First-principles data

Compound, Space group, System, Theory, Remark, Result
Mg2CdSeS2, Cmc21, Ni on Mg's site, r²SCAN+rVV10 with HSE06 band edges, -, unpaired electrons (charge +1) 3; unpaired electrons (charge 0) 2; unpaired electrons (charge -1) 1
BO3PSr3, P63/mmc, B vacancy (VB), r²SCAN with HSE06 band edges, further charges may be stable, unpaired electrons (charge +1) 0.00; unpaired electrons (charge -1) 2; unpaired electrons (charge -2) 1; unpaired electrons (charge -3) 0.00
monoclinic hafnium dioxide, -, Cr in an interstitial position (Cr_i), r²SCAN with HSE06 band edges, -, unpaired electrons (charge -2) 2
scheelite-type yttrium vanadate, I41/a, O vacancy (Vac_O), r²SCAN with HSE06 band edges, -, unpaired electrons (charge +2) 0.00; unpaired electrons (charge +1) 1
beta-Ga2O3, C2/m, "Ce on Ga's site, site 4i at 0.34 0 0.19", r²SCAN with HSE06 band edges, further charges may be stable, unpaired electrons (charge +1) 0.00; unpaired electrons (charge 0) 1
Cd4S3Se, Pmn21, "Li replacing Cd (LiCd), at (0, 0.16, 0), Wyckoff 2a", r²SCAN+rVV10 with HSE06 band edges, further charges may be stable, unpaired electrons (charge 0) 1; unpaired electrons (charge -1) 0.00